P63/mmc Tl(0001) on Pm-3n Mo3Ga(111) / r2SCAN+rVV10 / separation work 2.37 J/m^2 / minimum interfacial distance 2.87 Å / ΔΦ (Tl relative to Mo3Ga) -0.39 eV
Pnma GeSe(001) on P-4m2 AlInP2(001) [zincblende (100)] / r2SCAN+rVV10 / separation work 0.687 J/m^2 / minimum interfacial distance 2.34 Å / potential step due to the interface dipole -0.0833 eV
Pnma BiF3(100) on R-3m KPrO2(0001) / r2SCAN+rVV10 / separation work 0.97 J/m^2 / minimum interfacial distance 2.06 Å / potential step due to the interface dipole 3.38 eV
PdSi (011)/NaBr (100) stack / r2SCAN+rVV10 (remark: this method failed a lab check: work of separation) / separation work 0.337 J/m^2